Within r²SCAN+U, Tl2InUI6 in R3 is found to have an electron effective mass mn* (density of states) of 1.7 m_0, a Nc at 300 K of 5.4e+19 per cm³, a ΔE to next CB (same spin) of 0.11 eV, an energy separation to the opposite-spin conduction band minimum of 0.37 eV, a hole effective mass of 4.8 m_0 and an effective hole mass for density of states calculations of 1.8 m_0.
Within r2SCAN meta-GGA, Ag2HgSiSeS3 in Cm is found to have an electron effective mass mn* (density of states) of 0.19 m_0, a Nc at 300 K of 2e+18 per cm³, an energy difference between the first and second conduction bands of 2.06 eV, a hole effective mass of 1.0 m_0, an effective hole mass for density of states calculations of 2.3 m_0 and a hole effective density of states (Nv) at 300 K of 8.7e+19 per cm³.
Ba4PbZr3O12 in Im-3m was studied in r2SCAN meta-GGA, where its electron effective mass mn* (density of states) equals 0.39 m_0, its Nc at 300 K equals 6.1e+18 per cm³, its energy difference between the first and second conduction bands equals 1.51 eV, its hole effective mass equals 2.1 m_0, its effective hole mass for density of states calculations equals 6.7 m_0 and its hole effective density of states (Nv) at 300 K equals 4.4e+20 per cm³.
Within r²SCAN+U, KCoO2 in P4/nmm is found to have an electron effective mass mn* (density of states) of 6.9 m_0, a Nc at 300 K of 4.6e+20 per cm³, a ΔE to next CB (same spin) of 0.04 eV, a hole effective mass of 1.7 m_0, an effective hole mass for density of states calculations of 3.7 m_0 and a hole effective density of states (Nv) at 300 K of 1.8e+20 per cm³.
Within r²SCAN+rVV10, LiLaTe2 in Pmmn is found to have an electron effective mass mn* (density of states) of 0.49 m_0, a Nc at 300 K of 8.5e+18 per cm³, an energy difference between the first and second conduction bands of 0.12 eV, a hole effective mass of 0.80 m_0, an effective hole mass for density of states calculations of 2.1 m_0 and a hole effective density of states (Nv) at 300 K of 7.8e+19 per cm³.
Cs3ScPu2Te6 in C2/m was studied in r²SCAN+rVV10, where its electron effective mass mn* (density of states) equals 11 m_0, its Nc at 300 K equals 9.6e+20 per cm³, its ΔE to next CB (same spin) equals 0.00 eV, its hole effective mass equals 0.72 m_0, its effective hole mass for density of states calculations equals 0.99 m_0 and its hole effective density of states (Nv) at 300 K equals 2.5e+19 per cm³.
Within r2SCAN meta-GGA, Bi6O8S in R-3 is found to have an electron effective mass mn* (density of states) of 1.1 m_0, a Nc at 300 K of 3e+19 per cm³, an energy difference between the first and second conduction bands of 0.58 eV, a hole effective mass of 2.1 m_0, an effective hole mass for density of states calculations of 4.4 m_0 and a hole effective density of states (Nv) at 300 K of 2.3e+20 per cm³.
Within r²SCAN+U, Ba2LaCo2TaO8 in P2/m is found to have an electron effective mass mn* (density of states) of 1.1 m_0, a Nc at 300 K of 2.8e+19 per cm³, a ΔE to next CB (same spin) of 1.34 eV, a hole effective mass of 1.4 m_0, an effective hole mass for density of states calculations of 4.3 m_0 and a hole effective density of states (Nv) at 300 K of 2.3e+20 per cm³.
Within r²SCAN+U, MgV3O4F4 in Pm is found to have an electron effective mass mn* (density of states) of 7.2 m_0, a Nc at 300 K of 4.8e+20 per cm³, a ΔE to next CB (same spin) of 0.15 eV, an energy separation to the opposite-spin conduction band minimum of 1.04 eV, a hole effective mass of 11 m_0 and an effective hole mass for density of states calculations of 7.8 m_0.
Within r2SCAN meta-GGA, BaSrGa4O8 in Imm2 is found to have an electron effective mass mn* (density of states) of 0.37 m_0, a Nc at 300 K of 5.7e+18 per cm³, an energy difference between the first and second conduction bands of 3.00 eV, a hole effective mass of 5.9 m_0, an effective hole mass for density of states calculations of 8.1 m_0 and a hole effective density of states (Nv) at 300 K of 5.8e+20 per cm³.
Within r2SCAN meta-GGA, K4NpPu3O12 in C2/m is found to have an electron effective mass mn* (density of states) of 3.0 m_0, a Nc at 300 K of 1.3e+20 per cm³, a ΔE to next CB (same spin) of 0.07 eV, an energy separation to the opposite-spin conduction band minimum of 0.85 eV, a hole effective mass of 5.3 m_0 and an effective hole mass for density of states calculations of 4.6 m_0.
Within r²SCAN+rVV10, CsLaCdSe3 in Cmcm is found to have an electron effective mass mn* (density of states) of 0.31 m_0, a Nc at 300 K of 4.2e+18 per cm³, an energy difference between the first and second conduction bands of 0.42 eV, a hole effective mass of 2.0 m_0, an effective hole mass for density of states calculations of 2.9 m_0 and a hole effective density of states (Nv) at 300 K of 1.3e+20 per cm³.
Li2Ba3Cd2As4 in P-3m1 was studied in r²SCAN+rVV10, where its electron effective mass mn* (density of states) equals 0.36 m_0, its Nc at 300 K equals 5.4e+18 per cm³, its energy difference between the first and second conduction bands equals 0.27 eV, its hole effective mass equals 0.50 m_0, its effective hole mass for density of states calculations equals 0.79 m_0 and its hole effective density of states (Nv) at 300 K equals 1.8e+19 per cm³.
C14H6Cl2F4N6 in P2_1/c was studied in r²SCAN+rVV10, where its electron effective mass mn* (density of states) equals 12 m_0, its Nc at 300 K equals 1e+21 per cm³, its energy difference between the first and second conduction bands equals 0.00 eV, its hole effective mass equals 2.2 m_0, its effective hole mass for density of states calculations equals 4.9 m_0 and its hole effective density of states (Nv) at 300 K equals 2.8e+20 per cm³.
SrB2S4 in Cc was studied in r2SCAN meta-GGA, where its electron effective mass mn* (density of states) equals 1.9 m_0, its Nc at 300 K equals 6.8e+19 per cm³, its energy difference between the first and second conduction bands equals 0.47 eV, its hole effective mass equals 2.0 m_0, its effective hole mass for density of states calculations equals 2.1 m_0 and its hole effective density of states (Nv) at 300 K equals 7.7e+19 per cm³.
RbSrCdBr5 in C2/c was studied in r²SCAN+rVV10, where its electron effective mass mn* (density of states) equals 0.44 m_0, its Nc at 300 K equals 7.3e+18 per cm³, its energy difference between the first and second conduction bands equals 0.75 eV, its hole effective mass equals 3.6 m_0, its effective hole mass for density of states calculations equals 3.3 m_0 and its hole effective density of states (Nv) at 300 K equals 1.5e+20 per cm³.
Within r²SCAN+U, BiCuCr2O8 in I-4m2 is found to have an electron effective mass mn* (density of states) of 3.1 m_0, a Nc at 300 K of 1.3e+20 per cm³, an energy difference between the first and second conduction bands of 0.43 eV, a hole effective mass of 14 m_0, an effective hole mass for density of states calculations of 14 m_0 and a hole effective density of states (Nv) at 300 K of 1.4e+21 per cm³.
Within r2SCAN meta-GGA, ZnB3O4(OH)3 in P21/c is found to have an electron effective mass mn* (density of states) of 0.57 m_0, a Nc at 300 K of 1.1e+19 per cm³, an energy difference between the first and second conduction bands of 1.33 eV, a hole effective mass of 8.0 m_0, an effective hole mass for density of states calculations of 8.2 m_0 and a hole effective density of states (Nv) at 300 K of 5.9e+20 per cm³.
Within r2SCAN meta-GGA, Sr3WO6 in Cc is found to have an electron effective mass mn* (density of states) of 2.5 m_0, a Nc at 300 K of 9.8e+19 per cm³, an energy difference between the first and second conduction bands of 0.03 eV, a hole effective mass of 43 m_0, an effective hole mass for density of states calculations of 15 m_0 and a hole effective density of states (Nv) at 300 K of 1.4e+21 per cm³.
Within r2SCAN meta-GGA, MoFe2P12 in Pbcn is found to have an electron effective mass mn* (density of states) of 1.1 m_0, a Nc at 300 K of 2.8e+19 per cm³, an energy difference between the first and second conduction bands of 0.00 eV, a hole effective mass of 1.5 m_0, an effective hole mass for density of states calculations of 2.0 m_0 and a hole effective density of states (Nv) at 300 K of 7e+19 per cm³.
K2LiCoF6 in Immm was studied in r²SCAN+U, where its electron effective mass mn* (density of states) equals 14 m_0, its Nc at 300 K equals 1.2e+21 per cm³, its ΔE to next CB (same spin) equals 0.16 eV, its hole effective mass equals 25 m_0, its effective hole mass for density of states calculations equals 17 m_0 and its hole effective density of states (Nv) at 300 K equals 1.8e+21 per cm³.
AuIn3O6 in P-1 was studied in r2SCAN meta-GGA, where its electron effective mass mn* (density of states) equals 0.24 m_0, its Nc at 300 K equals 3e+18 per cm³, its energy difference between the first and second conduction bands equals 1.05 eV, its hole effective mass equals 1.6 m_0, its effective hole mass for density of states calculations equals 2.1 m_0 and its hole effective density of states (Nv) at 300 K equals 7.5e+19 per cm³.
RaSbO2Br in Cmcm was studied in r2SCAN meta-GGA, where its electron effective mass mn* (density of states) equals 1.3 m_0, its Nc at 300 K equals 3.8e+19 per cm³, its energy difference between the first and second conduction bands equals 1.10 eV, its hole effective mass equals 3.2 m_0, its effective hole mass for density of states calculations equals 5.3 m_0 and its hole effective density of states (Nv) at 300 K equals 3e+20 per cm³.
Cu2HfTeSeS in C2/m was studied in r2SCAN meta-GGA, where its electron effective mass mn* (density of states) equals 1.2 m_0, its Nc at 300 K equals 3.2e+19 per cm³, its energy difference between the first and second conduction bands equals 0.40 eV, its hole effective mass equals 0.29 m_0, its effective hole mass for density of states calculations equals 0.57 m_0 and its hole effective density of states (Nv) at 300 K equals 1.1e+19 per cm³.
Within r2SCAN meta-GGA, NaZnPuO5 in C2/c is found to have an electron effective mass mn* (density of states) of 3.3 m_0, a Nc at 300 K of 1.5e+20 per cm³, a ΔE to next CB (same spin) of 0.01 eV, a hole effective mass of 3.2 m_0, an effective hole mass for density of states calculations of 3.6 m_0 and a hole effective density of states (Nv) at 300 K of 1.7e+20 per cm³.
Sm2O2(CN2) in P-3m1 was studied in r2SCAN meta-GGA, where its electron effective mass mn* (density of states) equals 0.88 m_0, its Nc at 300 K equals 2.1e+19 per cm³, its energy difference between the first and second conduction bands equals 1.10 eV, its hole effective mass equals 3.0 m_0, its effective hole mass for density of states calculations equals 7.3 m_0 and its hole effective density of states (Nv) at 300 K equals 4.9e+20 per cm³.
Within r²SCAN+U, ScCrF5 in P2_1/c is found to have an electron effective mass mn* (density of states) of 2.7 m_0, a Nc at 300 K of 1.1e+20 per cm³, a ΔE to next CB (same spin) of 0.00 eV, an energy separation to the opposite-spin conduction band minimum of 0.40 eV, a hole effective mass of 26 m_0 and an effective hole mass for density of states calculations of 11 m_0.
Within r²SCAN+rVV10, C14H17BF2N4 in P-1 is found to have an electron effective mass mn* (density of states) of 5.2 m_0, a Nc at 300 K of 3e+20 per cm³, an energy difference between the first and second conduction bands of 0.02 eV, a hole effective mass of 3.1 m_0, an effective hole mass for density of states calculations of 8.2 m_0 and a hole effective density of states (Nv) at 300 K of 5.9e+20 per cm³.
Within r²SCAN+rVV10, C8H18ClLiN2O4 in Fdd2 is found to have an electron effective mass mn* (density of states) of 4.4 m_0, a Nc at 300 K of 2.4e+20 per cm³, an energy difference between the first and second conduction bands of 0.16 eV, an effective hole mass for density of states calculations of 28 m_0, a hole effective density of states (Nv) at 300 K of 3.7e+21 per cm³ and an energy offset between the first and second valence bands of 0.00 eV.
Within r²SCAN+rVV10, Rb4Zr6BCl18 in C2/m is found to have an electron effective mass mn* (density of states) of 6.8 m_0, a Nc at 300 K of 4.5e+20 per cm³, a ΔE to next CB (same spin) of 1.14 eV, an energy separation to the opposite-spin conduction band minimum of 1.07 eV, a hole effective mass of 10 m_0 and an effective hole mass for density of states calculations of 5.4 m_0.
C7H13NO2 in P-1 was studied in r²SCAN+rVV10, where its electron effective mass mn* (density of states) equals 3.4 m_0, its Nc at 300 K equals 1.6e+20 per cm³, its energy difference between the first and second conduction bands equals 0.21 eV, its hole effective mass equals 12 m_0, its effective hole mass for density of states calculations equals 13 m_0 and its hole effective density of states (Nv) at 300 K equals 1.2e+21 per cm³.
Within r2SCAN meta-GGA, Cs2V2O6·H2O in Pbcm is found to have an electron effective mass mn* (density of states) of 12 m_0, a Nc at 300 K of 1.1e+21 per cm³, an energy difference between the first and second conduction bands of 0.00 eV, a hole effective mass of 15 m_0, an effective hole mass for density of states calculations of 14 m_0 and a hole effective density of states (Nv) at 300 K of 1.3e+21 per cm³.